First-principles data

Formula	Symmetry	Theory	Result
InGaPBi	P3m1, no. 156	LDA	unit cell volume (Z = 1) 109.8 Å³
RbScSbH	P3m1	PET-OMat-S (machine-learned potential)	unit cell volume (Z = 1) 129.2 Å³
RbZn2AsSe	I-4m2	PBE	unit cell volume 296.4 Å³; number of atoms in the cell 10
Li3Ge2	P4/mbm, no. 127	r2SCAN	unit cell volume (Z = 2) 166.3 Å³